First-principles data

Crystal; Space group; Case; Method; Volume [Å^3/atom]
HfPd; P4/nmm, No. 129; -; PBEsol+SOC; 17.7
FeIr4Mg3; P4/mmm, No. 123; -; hybrid DFT (HSE06); 14.3
Hf3Mn2Pd; P4/mmm; -; DFT (r2SCAN); 16.4
ordered SrAgBiSe1.5S1.5; Pm, No. 6; 1:1 superlattice; DFT-PBEsol; 25.2
Ga2Te5; C2/m, No. 12; -; HSE06+D3(BJ); 29.4
La6RuRhIn2; R-3, No. 148; -; DFT (r2SCAN); 32.6
Pt3Ni5Ge3Si5; Cm; -; hybrid DFT (HSE06); 13.5
SrSn2Se5; P-1, No. 2; -; DFT (r2SCAN); 29.8